Calculated properties

With r2SCAN, we obtain for YAu3Ga2 (Pnma) a volumetric mass density of 11.58 g/cm^3, a formation energy with respect to competing phases of 16 meV per atom, a cohesive energy (E_coh) of 3.92 eV per atom and a Fermi-level density of states of 0.28 per eV per atom.

Calculations on amorphous Co60P20Zr15B5 with r2SCAN (remark: a learned potential made the glass) yield a specific mass of 7.55 g/cm^3.

Calculations on scandium monotelluride (P6_3/mmc) with r2SCAN yield a volumetric mass density of 5.64 g/cm^3, a formation energy with respect to competing phases of 19 meV per atom, a cohesive energy (E_coh) of 4.47 eV per atom and a Fermi-level density of states of 0.58 per eV per atom. In the lab, ScTe (hexagonal, P63/mmc) shows a density of 5.65 g/cm³ (298 K).

With r²SCAN+rVV10, we obtain for amorphous 61.1HfO2–20.8Al2O3–18.1Ta2O5 (mol%) (remark: a learned potential made the glass) a gravimetric density of 7.571 g/cm^3, a modulus of elasticity in tension of 145.247 GPa, a mean number of nearest neighbours around a cation of 5.740, a mean bond length of 2.004 Å and a per-atom formation energy of -3.379 eV per atom.

Calculations on amorphous As7S69Se24 with r²SCAN+rVV10 (remark: a learned potential made the glass) yield a specific mass of 2.72 g/cm^3.

Calculations on amorphous Si55Mg40Y5 oxide with r²SCAN+rVV10 (remark: a learned potential made the glass) yield a gravimetric density of 2.858 g/cm^3, a modulus of elasticity in tension of 91.437 GPa, a mean number of nearest neighbours around a cation of 4.408, a mean bond length of 1.847 Å and a per-atom formation energy of -3.027 eV per atom.

With r²SCAN+rVV10, we obtain for amorphous Al0.58Sr0.28Si0.14O0.614N0.544 (remark: a learned potential made the glass) a gravimetric density of 3.536 g/cm^3, a modulus of elasticity in tension of 125.500 GPa, a mean number of nearest neighbours around a cation of 4.749, a mean bond length of 2.132 Å and a per-atom formation energy of -2.271 eV per atom.

With r²SCAN+rVV10, we obtain for amorphous Hf71Al29 oxynitride with 10% N (remark: a learned potential made the glass) a specific mass of 8.33 g/cm^3.

With r²SCAN+rVV10, we obtain for amorphous Hf64La36 oxide (remark: a learned potential made the glass) a specific mass of 8.17 g/cm^3.

Calculations on amorphous Co83Zr17 with r2SCAN (remark: a learned potential made the glass) yield a gravimetric density of 8.392 g/cm^3 and a per-atom formation energy of -0.019 eV per atom.

With r2SCAN, we obtain for WRuO4 (P-42_1m) (superlattice, 2/2 stacking) a volumetric mass density of 8.859 g/cm^3, an average nearest-neighbor distance ⟨dNN⟩ of 1.934 Å, a cell parameter a of 4.769 Å, a lattice constant c of 5.750 Å, an average nearest-neighbor distance around Ru (CN = 6) of 2.025 Å and an average nearest-neighbor distance around W (CN = 6) of 1.975 Å.

Calculations on RuNb2MgSe6 (P6_3/mcm) with r²SCAN+rVV10 yield a volumetric mass density of 6.09 g/cm^3, a formation energy with respect to competing phases of 176 meV per atom, a cohesive energy (E_coh) of 4.66 eV per atom and a Fermi-level density of states of 0.31 per eV per atom.

With r²SCAN+rVV10, we obtain for amorphous 58.8SnO2–17.6In2O3–23.5GeO2 (mol%) (remark: a learned potential made the glass) a gravimetric density of 6.308 g/cm^3, a modulus of elasticity in tension of 109.878 GPa, a mean number of nearest neighbours around a cation of 5.597, a mean bond length of 2.054 Å and a per-atom formation energy of -1.753 eV per atom.

Calculations on Cu11Mn13O32 (R32) with r²SCAN+U yield a volumetric mass density of 5.56 g/cm^3 and a formation energy with respect to competing phases of 16 meV per atom.

Calculations on Mn2Pd (Immm) with r2SCAN yield a volumetric mass density of 8.12 g/cm^3, a formation energy with respect to competing phases of 11 meV per atom, a cohesive energy (E_coh) of 3.87 eV per atom and a Fermi-level density of states of 0.59 per eV per atom.

Calculations on vanadium(II) phosphate (P4_332) with r²SCAN+U yield a volumetric mass density of 4.21 g/cm^3 and a formation energy with respect to competing phases of 32 meV per atom.

Calculations on Al3Nb4C6 (P6_3/mmc) with r2SCAN yield a volumetric mass density of 5.98 g/cm^3, a formation energy with respect to competing phases of 58 meV per atom, a cohesive energy (E_coh) of 6.75 eV per atom and a Fermi-level density of states of 0.22 per eV per atom.

With r2SCAN, we obtain for Al2In2PAs3 (P-4m2) a volumetric mass density of 4.501 g/cm^3, an average nearest-neighbor distance ⟨dNN⟩ of 2.500 Å, a cell parameter a of 4.125 Å, a lattice constant c of 11.69 Å and an average distance from the As site to its 4 nearest neighbors of 2.523 Å.

Calculations on Au3Pt2Y (P6/mmm) with r2SCAN yield a volumetric mass density of 15.32 g/cm^3, a formation energy with respect to competing phases of 125 meV per atom, a cohesive energy (E_coh) of 4.82 eV per atom and a Fermi-level density of states of 0.28 per eV per atom.

With r²SCAN+U, we obtain for V5O8 (Pbca) a volumetric mass density of 4.94 g/cm^3, a formation energy with respect to competing phases of 39 meV per atom and a Fermi-level density of states of 0.05 per eV per atom.

Calculations on Mg7Si2Sb2 (Cmm2) with r2SCAN yield a volumetric mass density of 2.87 g/cm^3, a formation energy with respect to competing phases of 48 meV per atom and a cohesive energy (E_coh) of 2.70 eV per atom.

With r2SCAN, we obtain for Cr2HfB2 (I4/mmm) a volumetric mass density of 9.48 g/cm^3, a formation energy with respect to competing phases of 135 meV per atom, a cohesive energy (E_coh) of 5.65 eV per atom and a Fermi-level density of states of 0.37 per eV per atom.

Calculations on amorphous 40.8Al2O3–49.3ZrO2–9.9HfO2 (mol%) with r²SCAN+rVV10 (remark: a learned potential made the glass) yield a specific mass of 4.73 g/cm^3.

Calculations on CuPtTb2 (P2_1/m) with r2SCAN yield a volumetric mass density of 10.96 g/cm^3, a formation energy with respect to competing phases of -21 meV per atom and a Fermi-level density of states of 0.58 per eV per atom.

With r²SCAN+U, we obtain for FeCuBaO3 (Cmce) a volumetric mass density of 5.05 g/cm^3 and a formation energy with respect to competing phases of 25 meV per atom.

Calculations on InZn2AgS4 (I-42m) with r2SCAN yield a volumetric mass density of 4.56 g/cm^3, a formation energy with respect to competing phases of 18 meV per atom and a cohesive energy (E_coh) of 3.26 eV per atom.

Calculations on Sc6CoCu5 (Immm) with r2SCAN yield a volumetric mass density of 5.34 g/cm^3.

Calculations on WMnYRbO6 (P2_1) with r2SCAN yield a volumetric mass density of 6.00 g/cm^3, a formation energy with respect to competing phases of 31 meV per atom and a cohesive energy (E_coh) of 5.98 eV per atom.

Calculations on AlMgPO (Pna2_1) with r²SCAN+rVV10 yield a volumetric mass density of 2.60 g/cm^3, a formation energy with respect to competing phases of 109 meV per atom and a cohesive energy (E_coh) of 4.76 eV per atom.

With r²SCAN+U+rVV10, we obtain for Fe3(PO4)(OH)6·3H2O (C2) a volumetric mass density of 2.71 g/cm^3 and a formation energy with respect to competing phases of 33 meV per atom.

Calculations on BiNi3O6 (R-3) with r²SCAN+U+rVV10 yield a volumetric mass density of 7.52 g/cm^3 and a formation energy with respect to competing phases of 51 meV per atom.

With r2SCAN, we obtain for tungsten monoboride (P6_3/mmc) a volumetric mass density of 14.61 g/cm^3, a cohesive energy (E_coh) of 7.16 eV per atom and a Fermi-level density of states of 0.498 per eV per atom. When WB (I41/amd) is measured, the density is 15.2 g/cm³ (298 K). When WB (tetragonal, I41/amd) is measured, the cohesive energy is 7.73 eV per atom (atomization energy from thermochemical data at 298 K).